PBE run on TaSiC2 (P3m1) finished: DOS within ~0.2 eV of EF = 0.488 states/eV per atom, mean Fermi speed = 3.303 10⁵ m/s, intraband plasma frequency ωp (isotropic average) = 3.784 eV, in-plane Drude plasma frequency = 3.713 eV, free-carrier plasma energy in the c direction = 3.921 eV, orientation-averaged ρλ product = 14.03 10⁻¹⁶ Ω m²
r2SCAN run on L12 Ni3Ge (remark: doubtful) finished: DOS within ~0.2 eV of EF = 0.487 states/eV per atom